DFT results

- Cd1 Ni1 O8 S2 [#164]: r2SCAN+U electron DOS mass mde 1.8 mₑ, conduction-band effective DOS at 300 K 6.2e+19 per cm³, energy separation to the next conduction band of the same spin 0.06 eV, mh 2.8 mₑ, effective hole mass for density of states calculations 4.5 mₑ, effective density of states in the valence band at 300 K 2.4e+20 per cm³